Computed values

GeClF3 in P21 by r²SCAN+rVV10 shifted to the HSE06 gap -> refractive index nb at 589 nm 1.49, n at 589 nm along the indicatrix axis 6° from the crystallographic c axis 1.49, refractive index at 589 nm for light polarized almost perpendicular to the bc plane 1.60